Calculated properties

r2SCAN run on Rb5Pu3O12 (space group P-62m) finished: shortest Pu–O bond length = 1.85 Å, shortest Rb–O bond length = 2.87 Å
r2SCAN + SOC run on Rb4RuH6 (space group R-3c) finished: energy separation of the spin-split valence bands = 0.00 meV, spin-splitting coefficient αVB = 0.00 eV Å, SOC-induced conduction-band spin splitting = 0.00 meV, coefficient α of the linear-in-k spin splitting in the conduction band = 0.00 eV Å
r2SCAN run on LaY3Sc4O12 (space group Pm) (remark: signs depend on the cell's orientation) finished: piezoelectric modulus d31 = -0.3 pC/N, piezoelectric modulus d32 = 0.4 pC/N, piezoelectric modulus d33 = 1.0 pC/N, piezoelectric modulus d35 = -0.8 pC/N
r2SCAN with HSE06 band edges run on Zr2N2Se (space group P63/mmc), selenium monovacancy (V_Se) (remark: further charges may be stable) finished: (2+/+) CTL above the VBM = 1.08 eV, (2+/+) CTL below the CBM = 0.08 eV
r2SCAN+rVV10 run on AgInHfS4 (space group P2/m) finished: formation enthalpy = -1.05 eV atom⁻¹
r2SCAN+U+rVV10 run on RbCuCoBr5 (space group C2/c) finished: n(Rb 4p) per atom summed over filled states = 6.0, DOS-weighted average of E − E_VBM over occupied Rb 4p states = -9.29 eV, n(Cu 3d) per atom summed over filled states = 9.5, DOS-weighted average of E − E_VBM over occupied Cu 3d states = -2.08 eV, n(Co 3d) per atom summed over filled states = 7.3, DOS-weighted average of E − E_VBM over occupied Co 3d states = -3.33 eV
r2SCAN run on Ti4AlC3 (space group P63/mmc) finished: electronic density of states at the Fermi level N(EF) = 0.23 per eV per atom
r2SCAN with HSE06 band edges run on Li5ReO6 (space group C2/m), molybdenum replacing rhenium (Mo_Re) finished: emission bandwidth at 300 K for electron capture by a center of charge 0 = 0.75 eV